Computed values

## B8 AlAs, uniaxial strain ε = -1% along [0001]
r2SCAN meta-GGA results
calculated energy band gap: 0.00 eV
experiment: unstrained AlAs (F-43m): band gap = 2.13 eV (indirect)

## Ti2Pd2In [P4/mbm, No. 127]
r2SCAN meta-GGA results
formation energy per atom: -0.54 eV/atom

## BiAuF6 [Fm-3m, No. 225]
HSE06 hybrid DFT results
remark: doubtful: a missing or small moment may come from starting with too little spin, or none; without LO-TO splitting
highest Γ-point phonon frequency: 371 cm⁻¹

## InGaZnO4 [P2/m, No. 10], (V_Ga + Li_Zn) complex, modeled as an ordered alloy
HSE06 hybrid DFT results
remark: the host may rearrange around Li_Zn–v_Ga(-1); Li_Zn–v_Ga(-3) can rearrange into a lower defect; Li_Zn–v_Ga can rearrange into a lower defect
(-/3-) level relative to the valence band maximum: 2.07 eV
(-/3-) level's depth below the conduction band minimum: 0.91 eV

## YBiSe3 [P21/m, No. 11], point defect Se_Bi, at the chemical potential limit most favorable to the defect
r2SCAN+rVV10 with HSE06 band edges results
defect formation energy ΔHD,q (q = +1, EF = EV): 0.92 eV
defect formation energy ΔHD,q (q = 0, EF = EV): 1.66 eV
defect formation energy ΔHD,q (q = -1, EF = EV): 2.60 eV
defect formation energy ΔHD,q (q = -2, EF = EV): 4.27 eV
defect formation energy ΔHD,q (q = -3, EF = EV): 4.89 eV

## InGaO3(0001)/Rb2HgO2(001) stack, coincidence cell 2
r2SCAN+rVV10 results
work per unit area to separate the interface into two free surfaces: 0.371 J/m^2
minimum atom–atom distance between film and substrate: 2.95 Å
interface dipole: 1.23 eV

## Li2RuF6 [P42/mnm, No. 136], 99Ru Mössbauer spectrum
r2SCAN meta-GGA results
isomeric shift of ruthenium referred to Ru metal: -0.32 mm/s
nuclear quadrupole coupling constant of ruthenium: 1.74 mm/s
Ru-site Vzz: 22.5 ×10²¹ V/m²
ruthenium electric field gradient (EFG) asymmetry parameter: 0.13

## Ni13Zn3 [Amm2, No. 38]
r2SCAN meta-GGA results
free-carrier plasma frequency: 4.86 eV
rms Fermi velocity ⟨v_F²⟩^(1/2): 3.04 ×10⁵ m/s
ρ·λ: 10.0 ×10⁻¹⁶ Ω m²
smallest principal plasma frequency: 4.60 eV
largest principal plasma frequency: 5.20 eV
electrical resistivity times electron mean free path (ρ·λ) for transport along the best axis: 9.28 ×10⁻¹⁶ Ω m²

## Ag5Sn [P-62m, No. 189]
r2SCAN meta-GGA results
lowest zone-center optical phonon frequency (negative if imaginary): 61.31 cm⁻¹

## Ca3Ni2Ge4 [C2/m, No. 12]
r2SCAN meta-GGA results
volume-normalised absorption cross-section of a small spherical particle in water over 400–700 nm: 17 μm²/μm³
volume-normalised absorption cross-section of a small spherical particle in water over 700–1350 nm: 6.5 μm²/μm³

## BaIrSb2 [R-3m]
r2SCAN+rVV10 results
mean Bader charge on barium atoms: 1.21 e
mean Bader charge on iridium atoms: -1.02 e
mean Bader charge on antimony atoms: -0.09 e

## AgNiIn3 [P3m1, No. 156]
HSE06 hybrid DFT results
remark: doubtful: it includes the strain energy of another functional's geometry
formation energy per atom: -0.11 eV/atom